DFT results

ordered LaCuSn0.5Ge0.5 (space group P-6m2) / DFT (r2SCAN) / resistivity–mean free path product along the worst axis: 191 ×10⁻¹⁶ Ω m²
CuNbO3 (space group C2/m), native copper interstitial (Cu_i) / r²SCAN with HSE06 band edges (remark: further charges may be stable) / number of unpaired electrons in the +1 charge state: 0.00 / number of unpaired electrons in the 0 charge state: 1
C17H14BrNO4 (space group P-1) / r²SCAN+rVV10 / average Bader charge of C: 0.25 e / average Bader charge of H: 0.14 e / average Bader charge of O: -1.18 e / average Bader charge of N: -1.35 e / average Bader charge of Br: -0.10 e
Cs2AgVSe4 (space group Fddd) / hybrid DFT (HSE06) / calculated minimum direct band gap: 2.22 eV / crystallographic density Dx: 3.09 g/cc / ΔE vs. competing phases: 101 meV/atom
junction between InGaAs (In fraction 0.4375) and Al0.3125Ga0.6875As0.625Sb0.375, (001) orientation, at the in-plane lattice constant of GaAs / HSE06 + spin-orbit coupling / conduction-band edge of the second layer above that of the first layer: 0.679 eV / valence-band edge of the first layer above that of the second layer: -0.254 eV / calculated band gap of the first layer: 0.784 eV / calculated band gap of the second layer: 1.21 eV
Y2AuZn7 (space group P-4m2) / DFT (r2SCAN) / L* (CIELAB colour): 82 / a* (CIELAB colour): 4 / CIELAB b* (+ yellow, − blue): 22 / C* (CIELAB color): 22
Zr on amorphous HfSiO4 / DFT (r2SCAN) (remark: a learned potential made the glass) / separated-electrode WF: 3.299 eV / unrelaxed W_sep: 2.707 J/m²
CeSc3(BO3)4 (space group R32) / r²SCAN+U and HSE06 (remark: signs depend on the cell's orientation) / piezoelectric charge coefficient d11: -11.9 pC/N / piezoelectric charge coefficient d14: 25.7 pC/N
zincblende AlSb, aluminum on the antimony site (AlSb) / hybrid DFT (HSE06) (remark: further charges may be stable) / full width at half maximum of the emission band at 300 K for hole capture at charge -2: 0.26 eV
NbMo (space group Cmmm) / DFT (r2SCAN) / plasma frequency: 8.17 eV / rms electron group velocity at EF: 8.50 ×10⁵ m/s / ρλ: 6.63 ×10⁻¹⁶ Ω m² / lowest plasma frequency ωp: 7.96 eV / plasma frequency along the direction where it is highest: 8.38 eV / figure of merit ρλ along the optimal transport axis: 6.18 ×10⁻¹⁶ Ω m²
Ag2CdVTe4 (space group I-42m) / DFT (PBEsol) / lowest optical phonon frequency at Γ (imaginary shown as negative): 30.07 cm-1
HgCoV2O7 (space group C2) / r²SCAN+U / electron density-of-states effective mass: 1.4 m_e / effective density of states for electrons at T = 300 K: 4.1e+19 cm^-3 / gap to the next-higher conduction band in the same spin channel: 0.23 eV / mh*: 4.7 m_e / hole DOS effective mass: 3.8 m_e / effective density of states at the valence band edge at 300 K: 1.9e+20 cm^-3
K2Np3O8(TeO3)2 (space group P-1) / r²SCAN+U / Te 5s orbital occupancy per atom: 1.3 / centre of gravity of the occupied Te 5s states with respect to the top of the valence band: -8.07 eV / Te 5p orbital occupancy per atom: 1.9 / centre of gravity of the occupied Te 5p states with respect to the top of the valence band: -4.12 eV / O 2p orbital occupancy per atom: 4.6 / centre of gravity of the occupied O 2p states with respect to the top of the valence band: -2.45 eV
V6Rh5Pd (space group Pm) / DFT (r2SCAN) / resistivity–mean free path product along the worst axis: 51.3 ×10⁻¹⁶ Ω m² / transport spin polarization Pt: -6 %
Ca2TiO4 (space group Pnma), La on Ca's site, site 4c at 0.22 0.25 0.49 / r²SCAN with HSE06 band edges (remark: further charges may be stable) / number of unpaired electrons in the +1 charge state: 0.00 / number of unpaired electrons in the 0 charge state: 1
TcP3 (space group Pnma) / DFT (r2SCAN) / ΔHf: -0.53 eV/atom
Hf2Co5AlB2 (space group P4/mbm) / DFT (r2SCAN) / spontaneous magnetization: 0.15 T / spin polarisation P(EF): 61 %
GeO2 (space group Ama2), mobile holes (h⁺) / HSE06 + spin-orbit coupling (remark: The holes are so heavy that they may hop rather than move in bands, which the calculation assumes) / thermopower S with 1e+18 carriers/cm³ at 300 K: 782 μV K⁻¹ / thermopower S with 1e+19 carriers/cm³ at 300 K: 584 μV K⁻¹ / thermopower S with 1e+20 carriers/cm³ at 300 K: 388 μV K⁻¹ / thermopower S with 1e+21 carriers/cm³ at 300 K: 208 μV K⁻¹
inverse perovskite Ti3InN / OFR2 / calculated band gap: 0.00 eV
NiPtF6 (space group R-3) / r²SCAN+U / B/G: 1.55 / vl: 3.78 km/s / vt: 2.22 km/s / Debye-averaged speed of sound: 2.46 km/s / θ_Debye: 321 K / minimum lattice thermal conductivity: 0.87 W/m-K
AgCuHgGeSe4 (space group I-4), mobile holes (h⁺) / r²SCAN + spin-orbit coupling (remark: The undoped crystal's own electrons and holes change the coefficient by 10 μV/K or more up to 10¹⁹ per cm³ at 300 K, up to 10²⁰ at 600 K and up to 10²⁰ at 900 K, and the second set's often at heavier doping and lower temperature too. Those values, of which some even have their sign reversed, hang on the gap, and on giving electrons and holes the same relaxation time. r2SCAN can close a real gap) / peak relaxation-time-normalized power factor at 300 K with S at least 100 μV K⁻¹ in absolute value: 12 ×10¹⁰ W/(m K² s)
ordered Mg0.5Hg0.5Te (space group I-42d), manganese atom occupying a magnesium lattice site (MnMg), in the growth environment that most promotes this defect / r²SCAN+rVV10 with HSE06 band edges / charge-state -1 formation energy (EF at the VB maximum): 2.08 eV
PdAuBi6 (space group R-3) / r²SCAN+rVV10 / resistivity–mean free path product along the worst axis: 15.4 ×10⁻¹⁶ Ω m²
FeB-type HfSi (space group Pnma), dilute Al solute / DFT (r2SCAN) / solution energy of Al on the Hf site: 1.57 eV / Hf-site substitutional solution enthalpy of Al at solute saturation: 1.57 eV / volume change per Al atom substituting for Hf: -2.1 Å^3